DFT results

[DFT (r2SCAN)] Ba4Zn3Si (Pmm2, no. 25): shear modulus = 10.2 GPa, Young's modulus = 26.8 GPa, Poisson ratio = 0.32, density = 4.75 g/cm³, hydrostatic bulk modulus = 23.7 GPa, universal anisotropy index = 0.66
[DFT (r2SCAN)] SrEu2Al2Ge4 (C2/m, no. 12): field gradient Vzz (Sr) = -1.17 ×10²¹ V/m², field gradient's asymmetry (Sr) = 0.88, quadrupole coupling size (Sr) = 8.60 MHz, highest NQR line (Sr) = 1.34 MHz, field gradient Vzz (Eu) = -5.59 ×10²¹ V/m², field gradient's asymmetry (Eu) = 0.58
[DFT (r2SCAN)] W in contact with InGaAs2(110): interface energy = 1.91 J/m²
[r²SCAN+rVV10] C30H34Co2N4O8 (P-1, no. 2): site moments (Co) = 2.52 μB
[DFT (r2SCAN)] Bi2O5 (C2/c, no. 15): shear modulus = 49 GPa, Young's modulus = 126 GPa
[r²SCAN+rVV10] C8H12N2O2 (P2_1/c, no. 14): energy above hull = 277 meV/atom, cohesive energy = 4.52 eV/atom, density = 1.45 g/cm³
[r²SCAN+rVV10] Hf5Al3N(10-10) grown on ZrOS(110) (remark: this method failed a lab check: work of separation): work of separation = 1.92 J/m²
[r²SCAN+D3(BJ)] ordered GaTe0.125Se0.5S0.375 (P3m1, no. 156): formation energy = -0.7 eV/atom
[PET-OMat-S (machine-learned potential)] Pd3Ni3Ag2Sn4 (P2/m), neutral Ni vacancy (11-fold site), 24-atom cell, from the pure elements: formation energy = -0.1 eV
[optB88-vdW] Cs2PdH4 (P42/mnm), +2.4% uniaxial strain along [001]: volume = 24 Å³/atom
[r²SCAN+U+rVV10] V2Br3Cl3 (P1): nearest neighbours (V–Cl) = 2.36 Å, nearest neighbours (V–Br) = 2.50 Å
[DFT-PBEsol] ordered Ba2.5Ca1.5Cd (P1, no. 1): bulk modulus = 14 GPa